DFT (r2SCAN) gives potassium cyanamide (K2CN2) [C2/m, no. 12] a constant-volume heat capacity at 50 K of 29.0 J/(mol K), a constant-volume heat capacity at 100 K of 62.5 J/(mol K), a constant-volume heat capacity at 200 K of 85.5 J/(mol K), a constant-volume heat capacity at 298 K of 95.0 J/(mol K), a constant-volume heat capacity at 600 K of 109.5 J/(mol K) and a constant-volume heat capacity at 1000 K of 117.0 J/(mol K).
r2SCAN+U predicts that barium iron tantalate (Ba2FeTaO6) [Fm-3m, no. 225] has a constant-volume heat capacity at 50 K of 38 J/(mol K), a constant-volume heat capacity at 100 K of 98 J/(mol K), a constant-volume heat capacity at 200 K of 171 J/(mol K), a constant-volume heat capacity at 298 K of 205 J/(mol K), a constant-volume heat capacity at 600 K of 236 J/(mol K) and a constant-volume heat capacity at 1000 K of 244 J/(mol K).
DFT (r2SCAN) predicts that La3LuBeS7 [P63, no. 173] has a constant-volume heat capacity at 50 K of 77 J/(mol K), a constant-volume heat capacity at 100 K of 166 J/(mol K), a constant-volume heat capacity at 200 K of 246 J/(mol K), a constant-volume heat capacity at 298 K of 271 J/(mol K), a constant-volume heat capacity at 600 K of 292 J/(mol K) and a constant-volume heat capacity at 1000 K of 296 J/(mol K).
DFT (r2SCAN) gives Sr2ZnZrS5 [Cmc21, no. 36] a constant-volume heat capacity at 50 K of 61.2 J/(mol K), a constant-volume heat capacity at 100 K of 131.4 J/(mol K), a constant-volume heat capacity at 200 K of 189.9 J/(mol K), a constant-volume heat capacity at 298 K of 207.9 J/(mol K), a constant-volume heat capacity at 600 K of 220.5 J/(mol K) and a constant-volume heat capacity at 1000 K of 223.2 J/(mol K).